Calculated properties

formula	space group	method	result
CoSc2O4	Fd-3m	r2SCAN+U	E above hull 35 meV per atom; density ρ 4.22 g/cm³
La2CuSnO6	P21/m	r²SCAN	centroid of the La-projected phonon DOS 129 cm^-1; centroid of the Cu-projected phonon DOS 205 cm^-1; centroid of the Sn-projected phonon DOS 217 cm^-1; centroid of the O-projected phonon DOS 383 cm^-1